Crystal  Symmetry  Theory  Result
InB3N3P  R3m  r2SCAN  mean electron effective mass 0.42 electron masses
Pt3Se2  P-3m1  r2SCAN+rVV10  formation energy -0.12 eV per atom